First-principles data

[PBEsol+U] spinel cadmium chromite [Fd-3m] (remark: of the electrons alone, at long wavelengths, on the crystal relaxed again in that, with a U of 2.8 eV on Cr): refractive index = 2.35, birefringence = 0.000
[PBE] BaGa2Si2O8 [C2/c] (remark: of the electrons alone, at long wavelengths): refractive index = 1.69, birefringence = 0.0138
[r²SCANh, of the electrons alone, at long wavelengths] K7NaNb8O16F16 [Pm]: refractive index = 1.748, birefringence = 0.395
[PBEsol+U, on the structure from r²SCAN+U, of the electrons alone, at long wavelengths] In3VO6 [Ia-3]: refractive index = 2.252, birefringence = 0.000